Task: estimate the DFT-PBEsol result for HgZnSe2 in I-42d.
Answer: unit-cell volume (16 atoms) 405.1 Å³